Calculated properties

## Hf2SbAs (R3m, no. 160)
r2SCAN results
absorptive part of the interband relative permittivity at 3 eV: 14
absorptive part of the interband relative permittivity at 5 eV: 10

## Au7Ga3Sn (C2/m)
r2SCAN results
absorptive part of the interband relative permittivity at 0.5 eV: 96
absorptive part of the interband relative permittivity at 0.75 eV: 63
absorptive part of the interband relative permittivity at 1 eV: 47
absorptive part of the interband relative permittivity at 1.25 eV: 35
absorptive part of the interband relative permittivity at 1.5 eV: 32
absorptive part of the interband relative permittivity at 2 eV: 25

## Sc4GeAs3 (Pm-3m, no. 221)
r2SCAN results
absorptive part of the interband relative permittivity at 0.5 eV: 27
absorptive part of the interband relative permittivity at 0.75 eV: 26
absorptive part of the interband relative permittivity at 1 eV: 14
absorptive part of the interband relative permittivity at 1.25 eV: 12
absorptive part of the interband relative permittivity at 1.5 eV: 11
absorptive part of the interband relative permittivity at 2 eV: 10

## RuCo2La6 (C2/m, no. 12)
r2SCAN results
absorptive part of the interband relative permittivity at 0.5 eV: 60
absorptive part of the interband relative permittivity at 0.75 eV: 46
absorptive part of the interband relative permittivity at 1 eV: 34
absorptive part of the interband relative permittivity at 1.25 eV: 30
absorptive part of the interband relative permittivity at 1.5 eV: 28
absorptive part of the interband relative permittivity at 2 eV: 25

## Ti4SnC2Te (P-6m2)
r2SCAN results
absorptive part of the interband relative permittivity at 3 eV: 13
absorptive part of the interband relative permittivity at 5 eV: 14

## SrGa2Al2 (P4/nmm)
r2SCAN results
absorptive part of the interband relative permittivity at 0.5 eV: 38
absorptive part of the interband relative permittivity at 0.75 eV: 23
absorptive part of the interband relative permittivity at 1 eV: 21
absorptive part of the interband relative permittivity at 1.25 eV: 16
absorptive part of the interband relative permittivity at 1.5 eV: 18
absorptive part of the interband relative permittivity at 2 eV: 29

## Ga3Pd2Ba3 (Cmcm, no. 63)
r2SCAN results
absorptive part of the interband relative permittivity at 0.5 eV: 65
absorptive part of the interband relative permittivity at 0.75 eV: 48
absorptive part of the interband relative permittivity at 1 eV: 30
absorptive part of the interband relative permittivity at 1.25 eV: 22
absorptive part of the interband relative permittivity at 1.5 eV: 17
absorptive part of the interband relative permittivity at 2 eV: 10

## Ru2MoV3 (Cmmm, no. 65)
r2SCAN results
absorptive part of the interband relative permittivity at 3 eV: 32
absorptive part of the interband relative permittivity at 5 eV: 13

## Sc2Y (R-3m, no. 166)
r2SCAN results
absorptive part of the interband relative permittivity at 0.5 eV: 60
absorptive part of the interband relative permittivity at 0.75 eV: 34
absorptive part of the interband relative permittivity at 1 eV: 26
absorptive part of the interband relative permittivity at 1.25 eV: 29
absorptive part of the interband relative permittivity at 1.5 eV: 25
absorptive part of the interband relative permittivity at 2 eV: 20

## SrRhPdGe2 (I-4m2)
r2SCAN results
absorptive part of the interband relative permittivity at 3 eV: 11
absorptive part of the interband relative permittivity at 5 eV: 5.7

## MoWSi4 (C2/m, no. 12)
r2SCAN results
absorptive part of the interband relative permittivity at 0.5 eV: 1.9
absorptive part of the interband relative permittivity at 0.75 eV: 2.3
absorptive part of the interband relative permittivity at 1 eV: 2.8
absorptive part of the interband relative permittivity at 1.25 eV: 3.9
absorptive part of the interband relative permittivity at 1.5 eV: 7.0
absorptive part of the interband relative permittivity at 2 eV: 7.2

## Al2AuMo (P4/mmm, no. 123)
r2SCAN results
absorptive part of the interband relative permittivity at 3 eV: 11
absorptive part of the interband relative permittivity at 5 eV: 12

## AuGe (P63/mmc, no. 194)
r2SCAN results
absorptive part of the interband relative permittivity at 3 eV: 9.6
absorptive part of the interband relative permittivity at 5 eV: 4.5

## Sc6CBi2 (Fm-3m, no. 225)
r2SCAN results
absorptive part of the interband relative permittivity at 3 eV: 12
absorptive part of the interband relative permittivity at 5 eV: 12

## Sn4Ag2Ba3 (C2/m, no. 12)
r2SCAN results
absorptive part of the interband relative permittivity at 3 eV: 11
absorptive part of the interband relative permittivity at 5 eV: 5.8

## OsMo2Ta6 (C2/m, no. 12)
r2SCAN results
absorptive part of the interband relative permittivity at 3 eV: 24
absorptive part of the interband relative permittivity at 5 eV: 14

## AlNi2Tm2 (Immm, no. 71)
r2SCAN results
absorptive part of the interband relative permittivity at 3 eV: 12
absorptive part of the interband relative permittivity at 5 eV: 5.9

## PtRh2Mg3 (Cmmm, no. 65)
r2SCAN results
absorptive part of the interband relative permittivity at 3 eV: 7.9
absorptive part of the interband relative permittivity at 5 eV: 5.4

## Ba4Sb2F (I4/mmm, no. 139)
r2SCAN+rVV10 results
absorptive part of the interband relative permittivity at 3 eV: 8.3
absorptive part of the interband relative permittivity at 5 eV: 5.6

## SnZnMg5 (P4/mmm, no. 123)
r2SCAN results
absorptive part of the interband relative permittivity at 0.5 eV: 40
absorptive part of the interband relative permittivity at 0.75 eV: 31
absorptive part of the interband relative permittivity at 1 eV: 29
absorptive part of the interband relative permittivity at 1.25 eV: 29
absorptive part of the interband relative permittivity at 1.5 eV: 43
absorptive part of the interband relative permittivity at 2 eV: 40

## SnAl5Sr4Ba (P-6m2, no. 187)
r2SCAN results
absorptive part of the interband relative permittivity at 0.5 eV: 23
absorptive part of the interband relative permittivity at 0.75 eV: 24
absorptive part of the interband relative permittivity at 1 eV: 20
absorptive part of the interband relative permittivity at 1.25 eV: 29
absorptive part of the interband relative permittivity at 1.5 eV: 20
absorptive part of the interband relative permittivity at 2 eV: 22

## GaRhZr (P-62m, no. 189)
r2SCAN results
absorptive part of the interband relative permittivity at 0.5 eV: 69
absorptive part of the interband relative permittivity at 0.75 eV: 35
absorptive part of the interband relative permittivity at 1 eV: 26
absorptive part of the interband relative permittivity at 1.25 eV: 16
absorptive part of the interband relative permittivity at 1.5 eV: 12
absorptive part of the interband relative permittivity at 2 eV: 22

## SnAgGe2Se4 (Fmm2, no. 42)
r2SCAN results
absorptive part of the interband relative permittivity at 3 eV: 20
absorptive part of the interband relative permittivity at 5 eV: 7.0

## BiHf4SbP2 (P-6m2, no. 187)
r2SCAN results
absorptive part of the interband relative permittivity at 3 eV: 15
absorptive part of the interband relative permittivity at 5 eV: 9.0